Simulation summary

Calculations on BaPb (space group Cmcm, No. 63) with r2SCAN meta-GGA yield a unit cell volume (8 atoms) of 334.0 Å³ and a volume per atom of 41.75 Å³. With r2SCAN meta-GGA, we obtain for TlNaCdSnS4 (space group I-4, No. 82) a unit cell volume (16 atoms) of 428.2 Å³ and a volume per atom of 26.76 Å³. With MACE-MPA-0 (machine-learned potential), we obtain for antifluorite K2OsBr6 a unit cell volume of 1213 Å³ and a number of atoms in the cell of 36. Calculations on NaBiTi2O6 (space group I4mm, No. 107) with r2SCAN meta-GGA yield a cell volume of 252.6 Å³ and a number of formula units Z of 2. Calculations on SrAl2Si2 (space group P-3m1, No. 164) with DFT (PBEsol) yield a cell volume of 110.4 Å³, a number of formula units Z of 1 and a volume per atom of 22.08 Å³. Calculations on WGe2 (space group I4/mmm, No. 139) with r2SCAN meta-GGA yield a conventional cell volume of 90.33 Å³ and a number of formula units Z of 2. With r2SCAN meta-GGA, we obtain for In3AlP2Sb2 (space group Pmm2, No. 25) a conventional cell volume (8 atoms) of 229.6 Å³. Calculations on Hg3Zn3SSe5 (space group P3m1) with PET-OMAD-S (machine-learned potential) yield a unit cell volume of 298.8 Å³ and a number of atoms in the cell of 12. With PET-OMat-S (machine-learned potential), we obtain for LaYAg2 (space group Fm-3m) a unit cell volume (16 atoms) of 420.4 Å³. With HSEsol, we obtain for Ni6TiSi3Ge (space group Amm2, No. 38) a cell volume (Z = 2) of 255.0 Å³. With r²SCAN+D4, we obtain for BiSiTe3 (space group R-3, No. 148) a volume of the conventional unit cell (hexagonal axes, Z = 6) of 1021 Å³. With HSE06 hybrid DFT, we obtain for LaPO4 (space group I41/a) a cell volume V (Z = 4) of 296.0 Å³ and a volume per atom of 12.33 Å³. With r2SCAN meta-GGA, we obtain for AcGaN2 (space group P3121, No. 152) a cell volume V (12 atoms) of 194.9 Å³ and a volume per atom of 16.24 Å³. Calculations on Pb5SiC2 (space group P3m1) with SevenNet-0 (machine-learned potential) yield a volume of the conventional unit cell (Z = 1) of 193.8 Å³ and a volume per atom of 24.22 Å³. With r²SCAN+rVV10, we obtain for Cs2GeI2Br2 (space group I4/mmm, No. 139) a unit cell volume of 572.5 Å³, a number of formula units Z of 2 and a volume per atom of 40.89 Å³. With r²SCAN+D4, we obtain for SeTe (space group C2/m, No. 12) a volume of the unit cell of 243.0 Å³ and a number of formula units Z of 4. With DFT (PBEsol), we obtain for ordered Ge2.5Si0.5N4 (space group F-43m, No. 216) a unit cell volume of 542.0 Å³, a number of atoms in the cell of 56 and a volume per atom of 9.678 Å³. Calculations on ZnO (space group R3m) with PET-OMAD-S (machine-learned potential) yield a unit cell volume (hexagonal axes, Z = 12) of 283.2 Å³. Calculations on fluorite-type CoSi2 (space group Fm-3m) with DFT-LDA yield a unit cell volume of 147.7 Å³, a number of atoms in the cell of 12 and a volume per atom of 12.31 Å³. With r2SCAN meta-GGA, we obtain for Cd2Zn3S2Se3 (space group R3m) a cell volume (hexagonal axes) of 712.2 Å³ and a number of atoms in the cell of 30. Calculations on GaSn2Bi (space group R3m) with r²SCAN+rVV10 yield a unit cell volume (hexagonal axes) of 400.7 Å³, a number of atoms in the cell of 12 and a volume per atom of 33.39 Å³. With DFT (PBEsol), we obtain for Sc2CO (space group P-6m2) a conventional cell volume (Z = 1) of 55.05 Å³. With SevenNet-0 (machine-learned potential), we obtain for La3Y3Nb2O14 (space group Pm) a cell volume V of 317.6 Å³ and a number of formula units Z of 1. Calculations on Mg2PtAg2Pd (space group Pm, No. 6) with r2SCAN meta-GGA yield a unit-cell volume of 98.34 Å³ and a number of formula units Z of 1.